Simulation summary

According to r²SCAN, Au6CdIn [Amm2, orthorhombic] has a unit cell volume (16 atoms) of 290.7 Å³.